Calculated properties

MgGaF5 (010) (C2221), terminated by 2 F over Mg / r²SCAN / surface energy: 0.85 J m-2